DFT results

orthorhombic perovskite potassium calcium fluoride by r2SCAN with spin–orbit coupling -> valence spin splitting 0.00 meV, valence spin splitting coefficient α 0.00 eV Å, conduction spin splitting 0.00 meV, conduction spin splitting coefficient α 0.00 eV Å